First-principles data

| formula | symmetry | case | theory | remark | result |
|---|---|---|---|---|---|
| Al4B6O15 | R3 | interstitial B | HSE06 | further charges may be stable | (3+/+) thermodynamic transition level below the conduction band edge 5.23 eV; (0/-) thermodynamic transition level above the valence band edge 4.72 eV; (0/-) thermodynamic transition level below the conduction band edge 3.04 eV |
| GeP$_2$S$_6$ | R3 | - | r2SCAN+rVV10 and r2SCAN | signs depend on the cell's orientation | e$_{11}$ 0.01 C/m2; e$_{14}$ -0.04 C/m2; e$_{15}$ 0.03 C/m2; e$_{22}$ -0.28 C/m2; e$_{31}$ -0.02 C/m2; e$_{33}$ 0.05 C/m2 |
| TlAgCu$_2$F$_8$ | I422 | - | r2SCAN+U | - | number of electrons in occupied 6s states per Tl atom 0.6; VBM-referenced center of mass of the occupied Tl 6s partial DOS -7.17 eV; number of electrons in occupied 6p states per Tl atom 0.5; VBM-referenced center of mass of the occupied Tl 6p partial DOS -5.15 eV; number of electrons in occupied 4d states per Ag atom 9.9; VBM-referenced center of mass of the occupied Ag 4d partial DOS -0.30 eV |
| spinel ZnGa2O4 | Fd-3m | interstitial O, in the growth that favours it most | r2SCAN with HSE06 band edges | - | charge-state +1 formation energy (E$_F$ at the VB maximum) 2.25 eV; charge-state 0 formation energy (E$_F$ at the VB maximum) 3.60 eV; charge-state -1 formation energy (E$_F$ at the VB maximum) 7.61 eV; charge-state -2 formation energy (E$_F$ at the VB maximum) 11.95 eV |
| Rb3YNp2Se6 | C2/m | - | r2SCAN+rVV10 | - | calculated electronic band gap 0.84 eV |
| C$_3$H$_3$MnNaO$_6$ | P2$_1$3 | - | r2SCAN+U+rVV10 | - | fractional change in magnetic moment per fractional change in volume 0.01; bulk modulus (K) 15.9 GPa |
| FrK4F5 | C2/m | - | r2SCAN | - | number of electrons in occupied 3p states per K atom 6.0; VBM-referenced center of mass of the occupied K 3p partial DOS -10.10 eV; number of electrons in occupied 2p states per F atom 5.8; VBM-referenced center of mass of the occupied F 2p partial DOS -0.51 eV |
| Cs2GaBr5 | I4mm | - | r2SCAN+rVV10 | - | electron effective mass 0.54 mₑ |
| Ti$_4$C$_3$N | Pm$\bar{3}$m | T = 600 K | r2SCAN | metallic, and in good metals electrons carry most of the heat; by r2SCAN, their part is 48 W/(m K) at 300 K; the lattice part leaves out scattering by electrons, so may be too high | lattice thermal conductivity 19 W/(m K); lattice thermal conductivity κ$_l$ in the absence of isotopic disorder 19 W/(m K); lattice thermal conductivity at a grain size of 100 nm 13 W/(m K); lattice thermal diffusivity α$_L$ 5.0 mm²/s; volumetric heat capacity at constant volume 3.76 MJ/(m³ K); heat-capacity-weighted anharmonic linewidth-to-frequency ratio in percent 1.4 |
| YZnPO | P4/nmm | - | HSE06 | - | calculated direct gap E$_g$^dir 2.04 eV; density ρ 5.09 g/cc; formation energy with respect to competing phases 34 meV per atom |
| SrMoF$_6$ | I4/m | [110] axis strained uniaxially by -2% | MACE-MPA-0 (machine-learned potential) | without LO-TO splitting | highest Γ-point phonon frequency 592 cm⁻¹ |
| C$_{15}$H$_{14}$O$_2$ | P$\bar{1}$ | - | r2SCAN+SOC | - | SOC-induced valence-band spin splitting 0.00 meV; valence-band linear Rashba/Dresselhaus spin-splitting coefficient 0.00 eV Å; spin-orbit-induced spin splitting in the conduction band 0.00 meV; spin-splitting coefficient α$_{CB}$ 0.00 eV Å |
| BaSrSi | F$\bar{4}$3m | - | GLLB-SC | doubtful | orientationally averaged effective hole mass (harmonic average) 0.765 mₑ |
| α-TeO$_2$ | - | holes | HSE06+SOC | - | maximum power factor divided by relaxation time at 300 K 22 ×10¹⁰ W/(m K² s); maximum power factor divided by relaxation time at 600 K 41 ×10¹⁰ W/(m K² s); maximum power factor divided by relaxation time at 900 K 52 ×10¹⁰ W/(m K² s) |
| C$_{15}$H$_{19}$NO$_4$S | P2$_1$ | - | r2SCAN+rVV10 shifted to the HSE06 gap | - | long-wavelength refractive index 1.69; electronic dielectric constant 2.85; refractive index n (λ = 589 nm) 1.72; long-wavelength refractive-index anisotropy 0.117; optical birefringence at 589 nm 0.131; Abbe number 36 |
| monoclinic HfO$_2$ | - | Sr-Ta pair (Sr$_\text{Hf}$–Ta$_\text{Hf}$) | PBE0 | the host may rearrange around Sr_Hf–Ta_Hf(+1) | (+/0) thermodynamic transition level above the valence band edge 1.00 eV |